crystal & symmetry & system & method & result \\
\hline
Cu$_{3}$SF$_{2}$ & Imm2, No. 44 & - & r2SCAN & unscreened intraband plasma energy 2.92 eV; minimum Drude plasma frequency over polarization directions 0.80 eV; energy of the lowest plasmon mode 2.21 eV; onset of interband transitions 0.67 eV; transparency bandwidth above the plasmon resonance 0.00 eV; solar absorptance at zero transmittance 65 % \\
IrRh$_{2}$Co$_{2}$Ca$_{2}$B$_{4}$ & Fmmm, No. 69 & - & r2SCAN & unscreened intraband plasma energy 3.25 eV; minimum Drude plasma frequency over polarization directions 2.90 eV; energy of the lowest plasmon mode 13.95 eV; solar absorptance at zero transmittance 50 %; daylight transmission at 10 nm thickness 32 %; spectral width of the indefinite-permittivity range 0.00 eV \\
GaPtMn & P$\bar{6}$m2, No. 187 & - & r2SCAN & CIE 1976 lightness 75; CIELAB a* -1; CIE b* 1; CIELAB chroma C* 2 \\
calcium metagermanate (CaGeO$_{3}$) & P$\bar{1}$, No. 2 & point defect Li$_{\mathrm{Ca}}$, Wyckoff position 2i (0.28, 0.89, 0.87) & DD-RSH-CAM & (0/+) charge transition level above the VBM 2.42 eV; (0/+) charge transition level below the CBM 4.85 eV; (−/0) charge transition level above the VBM 2.48 eV; (−/0) charge transition level below the CBM 4.79 eV \\